Simulation summary

formula & symmetry & theory & result \\
\hline
Rh2SiSb & Pmn21 & DFT (r2SCAN) & volume of the unit cell 129.8 Å³; number of formula units Z 2; volume per atom 16.23 Å³ \\
MoPtSi & F-43m, #216 & DFT (PBE) & unit cell volume (Z = 4) 207.6 Å³ \\
ordered Mg₀.₇₅Zn₀.₂₅Se & P-43m, #215 & DFT (r2SCAN) & volume of the unit cell (8 atoms) 203.1 Å³; volume per atom 25.38 Å³ \\
Pb₅Mg₂Se₂Te₅ & R3m, #160 & DFT (PBEsol) & cell volume (hexagonal axes) 1248 Å³; number of formula units Z 3; volume per atom 29.72 Å³ \\
Ga₂Al₂N₃P & Pm, #6 & MACE-MPA-0 (machine-learned potential) & volume of the unit cell 104.8 Å³; number of formula units Z 1 \\
Mo2SSe2Te & P3m1 & DFT (LDA) & cell volume V 118.9 Å³; number of formula units Z 1 \\
ScCo2C & P6222 & DFT (r2SCAN) & conventional cell volume (12 atoms) 135.2 Å³; volume per atom 11.26 Å³ \\
Ga₅AlN₄As₂ & P3m1, #156 & HSE12+SOC & unit cell volume 180.0 Å³; number of formula units Z 1; volume per atom 15.00 Å³ \\
CrPt₂CoO₄ & P-1, #2 & DFT (PBEsol) & cell volume 83.43 Å³; number of atoms in the cell 8 \\
Hf3TiPb2 & Fmm2 & OFR2 & unit cell volume 524.5 Å³; number of formula units Z 4; volume per atom 21.86 Å³ \\
TaW₂MoN₄ & P-6m2, #187 & DFT (r2SCAN) & cell volume V 81.76 Å³; number of formula units Z 1 \\
Li₃Ag₂O₄ & C2/m, #12 & DFT (r2SCAN) & unit cell volume 196.9 Å³; number of formula units Z 2 \\
CoPt5 & P-62m & DFT (PBEsol) & unit cell volume (6 atoms) 87.17 Å³ \\
MnSb₂F₁₂ & R-3, #148 & r²SCAN+U & unit cell volume (hexagonal axes) 639.5 Å³; number of formula units Z 3 \\
AlB₃N₃As & Cm, #8 & GFN1-xTB (tight binding) & unit cell volume 167.5 Å³; number of formula units Z 2; volume per atom 10.47 Å³ \\
Cu2CdSiS4 & Pmn21 & DFT (r2SCAN) & unit-cell volume (16 atoms) 305.4 Å³ \\
MgSnO3 & Cm & rigid-ion Morse (force field) & unit-cell volume 224.9 Å³; number of formula units Z 4 \\
YAlPAs & Cm, #8 & DFT (PBEsol) & unit cell volume 362.3 Å³; number of formula units Z 4; volume per atom 22.64 Å³ \\
InGa2As3 & I-4m2 & DFT (r2SCAN) & volume of the unit cell 294.9 Å³; number of atoms in the cell 12; volume per atom 24.58 Å³ \\
Sc5Ga2Sn2 & Cmce & DFT (r2SCAN) & unit cell volume 798.1 Å³; number of atoms in the cell 36 \\
HfGeO4 & I41/amd & hybrid DFT (HSE06) & unit cell volume (Z = 4) 278.6 Å³ \\
SrRhGa & P4/nmm, #129 & DFT (r2SCAN) & volume of the conventional unit cell (6 atoms) 143.5 Å³; volume per atom 23.92 Å³ \\
copper(I) iodide & P-3m1, #164 & PBEsol+D3(BJ) & unit cell volume (Z = 2) 95.65 Å³; volume per atom 23.91 Å³ \\
Hf₃TiN₄ & Pmmm, #47 & hybrid DFT (HSE06) & cell volume V 88.64 Å³; number of formula units Z 1 \\